Simulation summary

Calculations on Au2Zr (I4/mmm) with DFT-PBEsol yield a cell volume (Z = 2) of 109.6 Å³ and a volume per atom of 18.26 Å³.
Calculations on NbF (C2/m) with DFT-r2SCAN yield a volume of the conventional unit cell (Z = 4) of 114.5 Å³.